First-principles data

| Formula | Symmetry | Case | Method | Result |
|---|---|---|---|---|
| MnPtAsO<sub>6</sub> | C2/c | - | r2SCAN+U | volumetric mass density 7.53 g/cc |
| Cu<sub>3</sub>Ni<sub>3</sub>Li<sub>2</sub> | R-3m | 1 + 1 superlattice | r2SCAN | volumetric mass density 7.205 g/cc; mean nearest-neighbour distance 2.491 Å; cell parameter a 4.982 Å; c lattice constant 12.24 Å; mean bond length at the Cu site for 12-fold coordination 2.494 Å; mean bond length at the Ni site for 12-fold coordination 2.494 Å |
| InGa<sub>3</sub>NAs<sub>3</sub> | P3m1 | - | r2SCAN | volumetric mass density 5.517 g/cc; mean nearest-neighbour distance 2.333 Å; cell parameter a 3.888 Å; c lattice constant 12.94 Å; mean N-site bond distance (CN = 4) 2.260 Å |
| Ta<sub>2</sub>TiN<sub>3</sub> | P-62c | - | r2SCAN | volumetric mass density 11.34 g/cc; mean nearest-neighbour distance 2.064 Å; cell parameter a 5.161 Å; c lattice constant 5.734 Å; mean Ti-site bond distance (CN = 6) 2.141 Å |